DFT results

crystal; symmetry; theory; max. phonon frequency [1/cm]; maximum ω_LO(Γ) [1/cm]; centroid of the phonon DOS [1/cm]; θ_D (from mean phonon frequency) [K]; largest gap in the vibrational density of states (VDOS) [1/cm]; E_ZPE [meV atom⁻¹]
Gd2GeO5; P21/c; r²SCAN; 863; 852; 339; 650; 129; 63.0